First-principles data

| Formula | Theory | Remark | Vibrational entropy at 300 K [k_B per atom] | Zero-point energy [meV/atom] |
|---|---|---|---|---|
| amorphous Si-B-H (34 at.% B and 13 at.% H, balance Si, ρ = 2.191 g/cm³) | r²SCAN+rVV10 | a learned potential made the glass | 1.67 | 103 |